According to HISS, hexagonal Zr₂VC (P6̄m2) (constrained to the Zr₂TiC lattice) has an average DOS within approximately ±0.2 eV of the Fermi level of 0.590 states/eV per atom.
At the HSEsol level, orthorhombic PdCu₄In (Cmmm) shows a calculated energy gap of 0.00 eV.
According to r2SCAN+U, rhombohedral Na₃CoGa₃O₈ (R3̄m) has a Na-site V_zz of -1.43 ×10²¹ V/m², an EFG asymmetry parameter η at the Na site of 0.22, a magnitude of the Na quadrupole coupling constant of 3.61 MHz, a highest NQR transition frequency for Na of 1.82 MHz, a Co-site V_zz of 14.2 ×10²¹ V/m² and an EFG asymmetry parameter η at the Co site of 0.00.
At the rigid-ion Morse (force field) level, trigonal SnGeSiO₆ (P312) shows a bulk modulus K of 246 GPa.
According to PET-OMAD-S (machine-learned potential), trigonal Ta₃TiC₂Sn₂ (P3m1) has a minimum optical phonon frequency ω_min at the Γ point (imaginary modes negative) of 55.69 cm⁻¹.
At the r2SCAN+rVV10 level, tetragonal LaRuGeO (P4/nmm) shows a plasma energy of 2.94 eV, a root-mean-square Fermi velocity of 3.85 ×10⁵ m/s, a product of electrical resistivity ρ and carrier mean free path λ of 23.0 ×10⁻¹⁶ Ω m², a lowest plasma frequency ω_p of 0.52 eV, a highest plasma frequency ω_p in any direction of 3.58 eV and an electrical resistivity times electron mean free path (ρ·λ) for transport along the best axis of 15.6 ×10⁻¹⁶ Ω m².
At the PBEsol level, rhombohedral Mo₂Mn₃Fe (R3̄m) (remark: doubtful: the average over energy may be far from the value at the Fermi level itself, and can even change the other way) shows an average DOS within approximately ±0.4 eV of the Fermi level of 1.227 states/eV per atom.
At the HSE06 level, cubic Fr₃CoH₆ (Fm3̄m) shows a calculated minimum direct band gap of 3.94 eV, a calculated E_g^SOC of 3.85 eV and a calculated smallest direct gap including spin–orbit coupling (SOC) of 3.87 eV.
According to r2SCAN, Hf6Sn2Si (P-62m) has a small-sphere absorption in water over the 400–700 nm range of 16 μm²/μm³ and a small-sphere absorption in water over the 700–1350 nm range of 4.2 μm²/μm³.
At the r2SCAN level, the 119Sn Mössbauer spectrum of hexagonal SrIn₄Sn (P6/mmm) shows a Sn IS vs. CaSnO₃ or SnO₂ of 2.83 mm/s, an electric quadrupole splitting at the tin nucleus of 0.94 mm/s, a Sn-site V_zz of -11.3 ×10²¹ V/m² and an EFG asymmetry parameter η at the Sn site of 0.00.
According to r2SCAN, tetragonal YMn₂Ga₂C (P4/mmm) has a maximum ρλ over the transport axes of 26.0 ×10⁻¹⁶ Ω m².
At the r2SCAN+rVV10 level, CsScSnCl6 (P312) shows a distance between the nearest scandium and chlorine atoms of 2.50 angstrom, a distance between the nearest tin and chlorine atoms of 2.82 angstrom and a distance between the nearest cesium and chlorine atoms of 3.43 angstrom.
At the PBEsol level, anti-ThCr2Si2-type Gd₂BiO₂ (+2% isotropic strain within the (001) plane) shows a total magnetic moment per atom of 2.79 Bohr magnetons per atom.
According to the study of doping limits (r2SCAN+rVV10, against HSE06's band edges), Ag2HgSnTeSe3 (Cm) has an E_C − E_F at the n-type doping limit of -0.22 eV and a p-type doping limit above the VBM of 0.12 eV.
According to r2SCAN, La2MgCo9 (R3m) has an average partial charge on lanthanum by Bader partitioning of 1.25 e, an average partial charge on magnesium by Bader partitioning of 1.52 e and an average partial charge on cobalt by Bader partitioning of -0.45 e.
According to r2SCAN, orthorhombic Sc₄Hf₂Zr (Immm) has a mean atoms-in-molecules (AIM) basin volume for Sc of 19.3 Å³, a mean atoms-in-molecules (AIM) basin volume for Hf of 34.2 Å³ and a mean atoms-in-molecules (AIM) basin volume for Zr of 20.1 Å³.